Task: estimate the r²SCAN+rVV10 result for LiHgBr3 [Cmc21].
Answer: electron mass parallel to the c-axis 0.36 mₑ, effective electron mass in the a direction 0.47 mₑ and electron effective mass along [010] 0.72 mₑ